Ti₂Pd₂Ag intermetallic in P4/mbm
functional: MACE-MPA-0 (machine-learned potential)
lowest optical phonon at the zone centre (negative if imaginary): 55.70 cm⁻¹

Y₂RuPtZn intermetallic in Imm2
functional: PBEsol
lowest optical phonon at the zone centre (negative if imaginary): 106.4 cm⁻¹

niobium titanium germanide NbTi₃Ge₂ in I4mm
functional: HSE06
lowest optical phonon at the zone centre (negative if imaginary): 119.8 cm⁻¹

PtZn₂In intermetallic in I4̄m2
functional: PBEsol
lowest optical phonon at the zone centre (negative if imaginary): 98.20 cm⁻¹
resistivity from phonons at 300 K (in the basal plane): 7.674 μΩ cm
resistivity from phonons at 300 K (along c): 15.28 μΩ cm
electron-phonon coupling constant λ: 0.271
electrons' mean free path at 300 K: 17.31 nm

PdAl2 in Fm-3m, +2.4% biaxial strain in the (001) plane
functional: optB88-vdW
lowest optical phonon at the zone centre (negative if imaginary): 205.7 cm⁻¹

W₃MoS₂Se₆ in P3m1, biaxially strained by -0.75% in the (0001) plane
functional: GFN1-xTB (tight binding)
remark: doubtful: it relaxed to a cell whose proportions differ from the given one's by over 8%
lowest optical phonon at the zone centre (negative if imaginary): 15.57 cm⁻¹

ζ′-Au₅Sn
functional: HSE06
lowest optical phonon at the zone centre (negative if imaginary): 38.74 cm⁻¹

iridium boride IrB in P6₃/mmc
functional: SOGGA
lowest optical phonon at the zone centre (negative if imaginary): 169.2 cm⁻¹

gallium aluminum nitride GaAl₂N₃ in Imm2, at 6 GPa
functional: PBEsol
lowest optical phonon at the zone centre (negative if imaginary): 210.8 cm⁻¹
mean lattice thermal conductivity at 300 K: 123.0 W/(m K)
mean lattice thermal conductivity at 300 K with a single isotope of each element: 129.6 W/(m K)

Cr₃Cu₂ intermetallic in I4/mmm, at 4 GPa
functional: r²SCAN
remark: doubtful
lowest optical phonon at the zone centre (negative if imaginary): 160.5 cm⁻¹

InAl₄N₂As₃ in R3m, at the lattice parameters of InAl₄N₂P₃
functional: PBEsol
lowest optical phonon at the zone centre (negative if imaginary): 30.76 cm⁻¹

Cs₂SCl₆ in Fm3̄m
functional: WC
lowest optical phonon at the zone centre (negative if imaginary): 49.09 cm⁻¹

Ga₃PAsSb in P3m1
functional: r²SCAN
lowest optical phonon at the zone centre (negative if imaginary): 37.04 cm⁻¹

Sc₂IrAg intermetallic in P4/mmm
functional: PBEsol
lowest optical phonon at the zone centre (negative if imaginary): 87.99 cm⁻¹
resistivity from phonons at 300 K (in the basal plane): 22.67 μΩ cm
resistivity from phonons at 300 K (along c): 13.94 μΩ cm
electron-phonon coupling constant λ: 0.322
electrons' mean free path at 300 K: 6.934 nm

scandium indium gallium nitride ScIn₂Ga₂N₅ in R3m
functional: MACE-MPA-0 (machine-learned potential)
lowest optical phonon at the zone centre (negative if imaginary): 41.94 cm⁻¹

cobalt cadmium germanide Co₂Cd₂Ge in P3̄m1
functional: HSE06
lowest optical phonon at the zone centre (negative if imaginary): -171.2 cm⁻¹